DFT results

* CsSbO$_2$ in #15: PET-OMat-S (machine-learned potential) cell volume V 409.0 Å³, number of atoms in the cell 16, volume per atom 25.56 Å³
* barium strontium antimonide Ba$_2$SrSb$_2$ in #164: r²SCAN conventional cell volume (5 atoms) 215.4 Å³
* SrNbSbO$_6$ in #8: optB86b-vdW unit cell volume 268.0 Å³, number of atoms in the cell 18
* C$_{24}$H$_{15}$F$_6$O$_8$AsS$_8$ in #2: r2SCAN+rVV10 volume of the unit cell 692.3 Å³, number of formula units Z 1
* WC-type hafnium monosulfide: PET-OMAD-S (machine-learned potential) cell volume (Z = 1) 33.29 Å³, volume per atom 16.64 Å³
* PbSnSeTe in #156: GGA-PBE volume of the conventional unit cell 171.8 Å³, number of atoms in the cell 4
* barium strontium bismuth fluoride Ba$_6$SrBi$_3$F$_8$ in #55: r2SCAN+rVV10 unit cell volume (Z = 4) 1850 Å³
* BaTiO$_3$ (BTO) in #6: GGA-PBEsol unit cell volume (Z = 1) 63.91 Å³